Calculated properties

According to DFT (r2SCAN), ScRhPtZn (F-43m) has a unit cell volume of 244.1 Å³ and a number of formula units Z of 4.
According to r2SCAN+rVV10, cubic Nb₄NaK₃O₁₂ (Im-3m) has a cell volume of 502.9 Å³ and a number of formula units Z of 2.
According to MACE-MPA-0 (machine-learned potential), hexagonal Al₂NiPtTi₂ (P-6m2) has a unit cell volume (Z = 1) of 88.01 Å³.
At the r2SCAN+U level, monoclinic β-lithium iron dioxide shows a unit cell volume of 284.5 Å³, a number of formula units Z of 8 and a volume per atom of 8.890 Å³.
At the DFT-PBEsol level, cubic barium dioxide (Fm-3m) (remark: doubtful) shows a volume of the conventional unit cell (12 atoms) of 228.5 Å³.
According to SevenNet-0 (machine-learned potential), orthorhombic PtRuMoW (Ama2) has a volume of the conventional unit cell of 248.3 Å³ and a number of atoms in the cell of 16.
According to AM05, monoclinic Sn₃Ge₃SeSTe₄ (Cm) has a unit cell volume (24 atoms) of 647.7 Å³.
At the hybrid DFT (HSE06) level, tetragonal CoMnLaGe₂ (I-4m2) (remark: doubtful) shows a unit cell volume of 193.3 Å³ and a number of formula units Z of 2.
According to r2SCAN+rVV10, Lu3Pt4 (R-3) has a unit cell volume (hexagonal axes) of 798.0 Å³ and a number of formula units Z of 6.
According to DFT (r2SCAN), orthorhombic Ti₂Y₂Si₃ (Cmcm) has a volume of the unit cell (28 atoms) of 546.0 Å³.
According to DFT (r2SCAN), monoclinic ZrCu₂Se₂S (C2/m) has a volume of the conventional unit cell (24 atoms) of 492.7 Å³.
At the DFT (r2SCAN) level, tetragonal SnAg₂Ca₂ (P4/mbm) shows a volume of the conventional unit cell of 249.1 Å³ and a number of atoms in the cell of 10.